Task: estimate the DFT (r2SCAN) result for GaAl(BO3)2 (No. 148) (temperature: 300).
Answer: lattice thermal conductivity in its best direction at 300 K by the Boltzmann equation in r2SCAN 21.54 W/(m K), mean lattice thermal conductivity with one isotope of each element at 300 K by the Boltzmann equation in r2SCAN 21.26 W/(m K), share of the heat-carrying phonons' scattering that is by four-phonon collisions at 300 K by the Boltzmann equation in r2SCAN 2.7 %, free path beyond which half of the heat is carried at 300 K by the Boltzmann equation in r2SCAN 52.0 nm, lattice thermal conductivity along a at 300 K by the Boltzmann equation in r2SCAN 21.54 W/(m K) and lattice thermal conductivity along b at 300 K by the Boltzmann equation in r2SCAN 21.54 W/(m K)

Task: estimate the r²SCAN+rVV10 result for chalcopyrite BeSiSb2 (I-42d).
Answer: lattice thermal conductivity in its best direction at 300 K by the Boltzmann equation in r2SCAN 82.06 W/(m K)

Task: estimate the DFT (r2SCAN) result for ZnBe7O8 (No. 36) (temperature: 300).
Answer: lattice thermal conductivity in its best direction at 300 K by the Boltzmann equation in r2SCAN 59.52 W/(m K), mean lattice thermal conductivity with one isotope of each element at 300 K by the Boltzmann equation in r2SCAN 41.47 W/(m K), share of the heat-carrying phonons' scattering that is by four-phonon collisions at 300 K by the Boltzmann equation in r2SCAN 2.8 %, free path beyond which half of the heat is carried at 300 K by the Boltzmann equation in r2SCAN 154.2 nm, lattice thermal conductivity along a at 300 K by the Boltzmann equation in r2SCAN 29.85 W/(m K) and lattice thermal conductivity along b at 300 K by the Boltzmann equation in r2SCAN 31.82 W/(m K)

Q: What does DFT (r2SCAN) give for Na2Co2GeO6 (No. 12) (temperature: 300)?
A: The lattice thermal conductivity in its best direction at 300 K by the Boltzmann equation in r2SCAN is 20.24 W/(m K), the mean lattice thermal conductivity with one isotope of each element at 300 K by the Boltzmann equation in r2SCAN is 14.57 W/(m K), the share of the heat-carrying phonons' scattering that is by four-phonon collisions at 300 K by the Boltzmann equation in r2SCAN is 8.4 %, the free path beyond which half of the heat is carried at 300 K by the Boltzmann equation in r2SCAN is 27.1 nm, the lattice thermal conductivity along a at 300 K by the Boltzmann equation in r2SCAN is 20.24 W/(m K) and the lattice thermal conductivity along b at 300 K by the Boltzmann equation in r2SCAN is 18.24 W/(m K).

Q: What does DFT (r2SCAN) give for osmium tetraphosphide (OsP4) (No. 20)?
A: The lattice thermal conductivity in its best direction at 300 K by the Boltzmann equation in r2SCAN is 30.49 W/(m K).

Q: What does r²SCAN+rVV10 give for NaGaGeAs2 (No. 160) (temperature: 300)?
A: The lattice thermal conductivity in its best direction at 300 K by the Boltzmann equation in r2SCAN is 6.83 W/(m K), the mean lattice thermal conductivity with one isotope of each element at 300 K by the Boltzmann equation in r2SCAN is 5.26 W/(m K), the share of the heat-carrying phonons' scattering that is by four-phonon collisions at 300 K by the Boltzmann equation in r2SCAN is 14.5 %, the free path beyond which half of the heat is carried at 300 K by the Boltzmann equation in r2SCAN is 22.0 nm, the lattice thermal conductivity along a at 300 K by the Boltzmann equation in r2SCAN is 6.83 W/(m K) and the lattice thermal conductivity along b at 300 K by the Boltzmann equation in r2SCAN is 6.83 W/(m K).

Task: estimate the r²SCAN+rVV10 result for Sc10O6Se9 (No. 2) (temperature: 300).
Answer: lattice thermal conductivity in its best direction at 300 K by the Boltzmann equation in r2SCAN 3.00 W/(m K), mean lattice thermal conductivity with one isotope of each element at 300 K by the Boltzmann equation in r2SCAN 2.83 W/(m K), share of the heat-carrying phonons' scattering that is by four-phonon collisions at 300 K by the Boltzmann equation in r2SCAN 5.8 %, free path beyond which half of the heat is carried at 300 K by the Boltzmann equation in r2SCAN 48.8 nm, lattice thermal conductivity along a at 300 K by the Boltzmann equation in r2SCAN 2.92 W/(m K) and lattice thermal conductivity along b at 300 K by the Boltzmann equation in r2SCAN 2.88 W/(m K)

Q: What does DFT (r2SCAN) give for ScSbO4 (No. 14) (temperature: 300)?
A: The lattice thermal conductivity in its best direction at 300 K by the Boltzmann equation in r2SCAN is 24.51 W/(m K), the mean lattice thermal conductivity with one isotope of each element at 300 K by the Boltzmann equation in r2SCAN is 21.88 W/(m K), the share of the heat-carrying phonons' scattering that is by four-phonon collisions at 300 K by the Boltzmann equation in r2SCAN is 2.9 %, the free path beyond which half of the heat is carried at 300 K by the Boltzmann equation in r2SCAN is 71.1 nm, the lattice thermal conductivity along a at 300 K by the Boltzmann equation in r2SCAN is 20.45 W/(m K) and the lattice thermal conductivity along b at 300 K by the Boltzmann equation in r2SCAN is 20.43 W/(m K).